Calculated properties

alpha-LiAlO2 [R-3m]
functional: G0W0 from r²SCAN
G₀W₀/r²SCAN gap difference Eg(direct) − Eg(fundamental): 0.11 eV

K2NiCl6 [Fm-3m], start: r²SCAN
functional: G0W0 from r²SCAN
G₀W₀/r²SCAN gap difference Eg(direct) − Eg(fundamental): 0.03 eV